compound & symmetry & method & result \\
\hline
BaYZn$_{2}$Ge$_{2}$ & P$\bar{3}$m1, no. 164 & r²SCAN & energy above hull 27 meV/atom; cohesive energy 3.47 eV/atom; states at Fermi level 0.61 per eV per atom; unenhanced Sommerfeld coefficient 8.64 mJ/(mol K²); density 5.88 g/cm³ \\
Pr2Co3Ge5 & Ibam & r²SCAN & energy above hull 11 meV/atom; states at Fermi level 0.52 per eV per atom; unenhanced Sommerfeld coefficient 12.3 mJ/(mol K²); density 7.97 g/cm³; net moment without 4f moments 0.90 μB per formula unit \\